{"formula": "AgTaO3 (silver tantalate)", "sg": "R-3", "xc": "r2SCAN", "phonon contribution to the entropy (T = 50 K) [J/(mol K)]": 19.5, "phonon contribution to the entropy (T = 100 K) [J/(mol K)]": 48.0, "phonon contribution to the entropy (T = 200 K) [J/(mol K)]": 94.5, "phonon contribution to the entropy (T = 298 K) [J/(mol K)]": 130.5, "phonon contribution to the entropy (T = 600 K) [J/(mol K)]": 206.5, "phonon contribution to the entropy (T = 1000 K) [J/(mol K)]": 267.5}